Computed values

With PET-OMat-S (machine-learned potential), we obtain for Mo8N5 (space group P-4m2, No. 115) a volume of the unit cell of 150.6 Å³ and a number of atoms in the cell of 13.